r2SCAN run on ScRh3B4 in P63/m finished: nearest neighbours (B–B) = 1.64 Å, nearest neighbours (Rh–B) = 2.14 Å, nearest neighbours (Sc–B) = 2.57 Å
r²SCAN+rVV10 run on P2Te in C2/m, #12 finished: theoretical band gap = 0.00 eV
r²SCAN+U run on Ba3La7Cr7Ti3O30 in P1, #1 finished: magnetisation = 0.058 T
r2SCAN run on CdPa2O6 in Immm, #71 finished: hole mass (along b) = 0.74 m_e, hole mass (along c) = 1.4 m_e, hole mass (along a) = 2.4 m_e
r²SCAN+rVV10 run on Ca6Bi2P in P21/c, #14 finished: magnetisation = 0.038 T, spin polarisation at Fermi level = 50 %
r²SCAN shifted to the HSE06 gap + SOC run on LiSr2(CN2)I3 in Fd-3m, #227 finished: onset of direct absorption at 10 per μm = 5.63 eV, direct absorption at 589 nm = 0.00 per μm, efficiency of an ideal solar cell 0.5 μm thick by direct absorption = 0.0 %
r2SCAN run on Cu5ZnGa2 in I4/mmm, #139 (remark: metallic, and in good metals electrons carry most of the heat) finished: bulk over shear modulus = 4.04, longitudinal sound speed = 4.61 km/s, transverse sound speed = 1.99 km/s, mean sound speed = 2.25 km/s, Debye temperature = 289 K, minimum lattice thermal conductivity = 0.89 W/(m K)
r2SCAN run on Co2Ni2Ir in C2/m, #12 finished: mean Bader charge (Co) = 0.29 e, mean Bader charge (Ni) = 0.05 e, mean Bader charge (Ir) = -0.69 e